Compound	Space group	System	Theory	Result
BaSrMg4Ag6	P6/mmm	+3% biaxial strain in the (10-10) plane	DFT (r2SCAN)	theoretical band gap 0.00 eV
CoNi12Al3	P4/mmm	-	DFT (r2SCAN)	log moment slope with log volume 0.77; hydrostatic bulk modulus 205 GPa
AgCuGa2Te2Se2	C2	Cu vacancy	r2SCAN+rVV10 with HSE06 band edges	transition level above valence band (0/-1) 0.04 eV; transition level below conduction band (0/-1) 1.15 eV
ScHfPtPd	F-43m	-	DFT (PBEsol)	lowest optical phonon at the zone centre (negative if imaginary) 54.27 cm⁻¹